{"compound": "Al2 Cu4 Sc1 Ti1", "space_group": "No. 123", "method": "LDA", "unit cell volume (Z = 1) [Å³]": 106.7}
{"compound": "Co1 Ru3", "space_group": "No. 166", "method": "PBE", "remark": "doubtful", "unit cell volume (hexagonal axes, 12 atoms) [Å³]": 156.9}
{"compound": "CdPbSSe", "space_group": "R3m", "method": "PET-MAD-S 1.6 (machine-learned potential)", "unit cell volume (hexagonal axes) [Å³]": 295.5, "number of atoms in the cell": 12}
{"compound": "Au7 Ir1", "space_group": "No. 225", "method": "mBEEF", "unit cell volume (Z = 4) [Å³]": 526.0}
{"compound": "Ga2Te5", "space_group": "I4/m", "method": "rev-vdW-DF2", "unit cell volume [Å³]": 451.8, "number of atoms in the cell": 14}
{"compound": "Mo2 Nb1", "space_group": "No. 164", "method": "r²SCAN", "unit cell volume [Å³]": 49.00, "number of formula units Z": 1}
{"compound": "Ba2 O5 W1", "space_group": "No. 62", "method": "PET-MAD-S 1.6+D3(BJ) (machine-learned potential)", "unit cell volume (32 atoms) [Å³]": 484.2, "volume per atom [Å³]": 15.13}
{"compound": "H1 O2 Ta1", "space_group": "No. 160", "method": "SCAN+rVV10", "unit cell volume (hexagonal axes, 12 atoms) [Å³]": 115.6}
{"compound": "Ca3Pt4Ga2", "space_group": "C2/m", "method": "PBEsol", "unit cell volume [Å³]": 370.0, "number of atoms in the cell": 18}
{"compound": "Nb1 Se4 Zr1", "space_group": "No. 10", "method": "r2SCAN+rVV10", "unit cell volume [Å³]": 141.8, "number of formula units Z": 1}
{"compound": "Gd1 In1 Pt2", "space_group": "No. 194", "method": "PBEsol", "unit cell volume (Z = 2) [Å³]": 160.0}
{"compound": "RbKAgP", "space_group": "Ama2", "method": "r²SCAN", "unit cell volume (16 atoms) [Å³]": 476.7, "volume per atom [Å³]": 29.79}
{"compound": "Au2 Se3 Si1", "space_group": "No. 36", "method": "HSE06", "remark": "doubtful: it relaxed to a cell whose proportions differ from the given one's by over 8%", "unit cell volume [Å³]": 729.7, "number of atoms in the cell": 24}
{"compound": "ordered MgSe0.8Te0.2", "space_group": "No. 119", "method": "PET-MAD-S 1.6 (machine-learned potential)", "unit cell volume (20 atoms) [Å³]": 554.6}
{"compound": "Ta2 Te3", "space_group": "No. 12", "method": "vdW-DF-cx", "unit cell volume [Å³]": 512.6, "number of atoms in the cell": 20, "volume per atom [Å³]": 25.63}
{"compound": "Fe1 Ru5 Si3 Ti3", "space_group": "No. 44", "method": "PBEsol", "unit cell volume (Z = 2) [Å³]": 307.1}
{"compound": "Ac3 Be1 N3", "space_group": "No. 123", "method": "r²SCAN", "unit cell volume (Z = 1) [Å³]": 132.9}
{"compound": "Li6 O6 U1", "space_group": "No. 166", "method": "r2SCAN+D4", "unit cell volume (hexagonal axes) [Å³]": 442.4, "number of formula units Z": 3}
{"compound": "Mo2 Ni1 Pt1 Ti8", "space_group": "No. 139", "method": "BEEF-vdW", "unit cell volume (24 atoms) [Å³]": 381.2, "volume per atom [Å³]": 15.88}
{"compound": "Sc3Al2InN6", "space_group": "Pmm2", "method": "PBEsol", "unit cell volume [Å³]": 126.6, "number of formula units Z": 1, "volume per atom [Å³]": 10.55}
{"compound": "In31 S32 Te16 Zr1", "space_group": "No. 8", "method": "r2SCAN+rVV10", "unit cell volume (Z = 2) [Å³]": 4957, "volume per atom [Å³]": 30.98}
{"compound": "NaSnGeCl5", "space_group": "C2/c", "method": "r2SCAN+rVV10", "unit cell volume [Å³]": 892.2, "number of atoms in the cell": 32}
{"compound": "Al3 As1 Ga1 P3", "space_group": "No. 1", "method": "GFN1-xTB (tight binding)", "unit cell volume [Å³]": 173.6, "number of formula units Z": 1}
{"compound": "Cr8B3C", "space_group": "P422", "method": "PBEsol", "unit cell volume [Å³]": 107.9, "number of formula units Z": 1}